Calculated properties

r2SCAN+rVV10 predicts that pyrochlore Y$_2$Ti$_2$O$_7$ (remark: the highest polar mode's) has a TO phonon frequency at Γ of 548 cm-1.

r2SCAN+D4 gives GdFeO3 [Pnma] (remark: the highest polar mode's) a TO phonon frequency at Γ of 540 cm-1.

PET-OMAD, harmonic, on a structure that the potential relaxed and DFT didn't predicts that rock-salt LiCl [Fm$\bar{3}$m] has a TO phonon frequency at Γ of 199 cm-1. In the lab, LiCl (Fm-3m) shows a zone-centre TO phonon of 191 cm⁻¹ (infrared reflectivity oscillator fit).

PBEsol predicts that beta-Bi$_2$Mo$_2$O$_9$ (remark: the highest polar mode's) has a TO phonon frequency at Γ of 903 cm-1.

r2SCAN0 gives CsCl-type CsBr [Pm$\bar{3}$m] a TO phonon frequency at Γ of 70.1 cm-1. When it is measured, the zone-centre TO phonon is 73 cm⁻¹ (CsCl type, infrared reflectivity oscillator fit).

HSE06+D3 predicts that ZnCr2O4 [Fd-3m] (remark: the highest polar mode's) has a TO phonon frequency at Γ of 630 cm-1.

vdW-DF-cx gives cubic SrTiO3 [Pm-3m] (remark: the highest polar mode's) a TO phonon frequency at Γ of 535 cm-1.

rev-vdW-DF2 predicts that rock-salt RbCl has a TO phonon frequency at Γ of 121 cm-1. Experiment gives it a zone-centre TO phonon of 116 cm⁻¹ (infrared reflectivity oscillator fit).